Simulation summary

| Crystal | Space group | Functional | Result |
|---|---|---|---|
| Sr2YTaO6 | P21/c | HSE | total spin moment per formula unit 0.00 μB |
| Pb2CoWO6 | C2/m | r2SCAN+U | total spin moment 0.00 μB per formula unit |